Simulation summary

At the DFT-PBEsol level, CrAu$_{3}$ [Pm$\bar{3}$m] shows a net magnetic moment of 4.48 μB/formula unit.
According to AM05, MnAgIn$_{2}$Se$_{4}$ [I$\bar{4}$2m] (remark: another spin order may be lower) has a net magnetic moment of 4.22 μB/formula unit.